Simulation summary

## FePtPd14 (space group Amm2)
PET-OMat-S (machine-learned potential) results
cell volume V: 485.2 Å³
number of atoms in the cell: 32

## HfSn$_3$O$_8$ (space group I-42m, No. 121)
DFT (PBE) results
unit cell volume (24 atoms): 286.9 Å³

## delafossite CoPdO2 (space group R-3m)
r2SCAN+U results
unit-cell volume (hexagonal axes, 12 atoms): 123.1 Å³
volume per atom: 10.26 Å³

## lead phosphate (space group C2/c, No. 15)
r2SCANh results
cell volume (Z = 4): 817.4 Å³

## Hg$_5$O$_3$ (space group C2, No. 5)
rev-vdW-DF2 results
volume of the unit cell (16 atoms): 303.8 Å³
volume per atom: 18.99 Å³

## HgPd$_3$Au$_4$Po$_4$Te$_6$ (space group C2/m, No. 12)
DFT (r2SCAN) results
unit cell volume: 937.8 Å³
number of atoms in the cell: 36
volume per atom: 26.05 Å³

## Sr$_2$TeI$_2$ (space group P-3m1, No. 164)
rev-vdW-DF2 results
unit cell volume (5 atoms): 208.8 Å³

## Mg5CoFe12O24 (space group Imm2)
r2SCAN+U results
cell volume: 910.6 Å³
number of formula units Z: 2
volume per atom: 10.84 Å³

## MgZrPdAg (space group F-43m, No. 216)
DFT (r2SCAN) results
unit cell volume (16 atoms): 289.7 Å³

## MnNi$_3$Co (space group I4mm, No. 107)
DFT (r2SCAN) results
cell volume (10 atoms): 114.0 Å³
volume per atom: 11.40 Å³

## La3SO3 (space group R-3)
DFT (PBEsol) results
volume of the conventional unit cell (hexagonal axes, 42 atoms): 856.6 Å³

## TlIrF$_6$ (space group R-3m, No. 166)
DFT (r2SCAN) results
cell volume V (hexagonal axes, 24 atoms): 388.6 Å³
volume per atom: 16.19 Å³

## Cu2PdGeO5 (space group P2/m)
DFT (r2SCAN) results
unit cell volume: 763.2 Å³
number of formula units Z: 8
volume per atom: 10.60 Å³

## Y$_4$OTe$_5$ (space group C2/m, No. 12)
HISS results
remark: doubtful: it relaxed to a cell whose proportions differ from the given one's by over 8%
unit-cell volume (Z = 2): 776.7 Å³

## ordered Ge$_{0.25}$Sn$_{0.75}$O$_2$ (space group R3m, No. 160)
DFT (PBEsol) results
unit cell volume (hexagonal axes): 958.2 Å³
number of atoms in the cell: 36

## potassium metagallate (space group Pna2$_1$, No. 33)
HISS results
conventional cell volume (16 atoms): 244.3 Å³
volume per atom: 15.27 Å³

## Ti$_2$W$_2$CoPt$_3$Si$_8$ (space group C2/m, No. 12)
PET-OMat-S (machine-learned potential) results
volume of the conventional unit cell: 465.7 Å³
number of atoms in the cell: 32
volume per atom: 14.55 Å³

## CsNb$_5$O$_{13}$ (space group C2/m, No. 12)
DFT (r2SCAN) results
unit-cell volume: 1189 Å³
number of formula units Z: 4

## Ti$_8$Al$_4$CN$_3$ (space group P2/m, No. 10)
PET-OMAD-S (machine-learned potential) results
unit cell volume (Z = 1): 208.6 Å³
volume per atom: 13.04 Å³

## tetragonal BaTiO3 (space group P4mm)
rigid-ion Morse (force field) results
remark: doubtful
unit cell volume (Z = 1): 64.12 Å³

## B11 TiAg (space group P4/nmm, No. 129)
rMS-RPBEl results
volume of the unit cell: 68.96 Å³
number of formula units Z: 2
volume per atom: 17.24 Å³

## matlockite-type dysprosium oxychloride
DFT (PBE) results
cell volume (6 atoms): 103.0 Å³

## B$_5$N$_4$As (space group I-4, No. 82)
DFT (r2SCAN) results
unit cell volume (20 atoms): 145.7 Å³
volume per atom: 7.285 Å³

## ZrRh$_8$ (space group I4/mmm, No. 139)
DFT (r2SCAN) results
remark: doubtful
conventional cell volume: 260.6 Å³
number of formula units Z: 2

## CsRbK2MgAs2 (space group R3m)
MACE-MPA-0 (machine-learned potential) results
unit cell volume (hexagonal axes): 928.6 Å³
number of formula units Z: 3
volume per atom: 44.22 Å³

## Mn$_4$Fe$_2$PbSn (space group P-4m2, No. 115)
DFT (PBEsol) results
remark: not the ground state; doubtful: the cells may be in different spin or electronic states, so their differences needn't come from the stated change
unit-cell volume: 110.4 Å³
number of formula units Z: 1

## LaBN2 (space group R-3m)
vdW-DF-C09 results
unit cell volume (hexagonal axes): 199.7 Å³
number of atoms in the cell: 12
volume per atom: 16.64 Å³

## SrCa$_3$Pu$_2$N$_6$ (space group C2/m, No. 12)
DFT (r2SCAN) results
volume of the unit cell: 371.3 Å³
number of formula units Z: 2

## Hf$_3$Se$_5$Te (space group P3m1, No. 156)
r2SCAN+D3(BJ) results
unit cell volume (Z = 1): 233.7 Å³
volume per atom: 25.96 Å³

## La$_2$Sn (space group P6$_3$/mmc, No. 194)
PET-MAD-S 1.6 (machine-learned potential) results
volume of the unit cell: 189.2 Å³
number of formula units Z: 2

## magnesium polonide (space group P4$_2$/mnm, No. 136)
HSEsol results
conventional cell volume (8 atoms): 301.6 Å³
volume per atom: 37.70 Å³

## TiMoRuCo (space group Pmmm)
DFT (PBE) results
conventional cell volume: 55.86 Å³
number of atoms in the cell: 4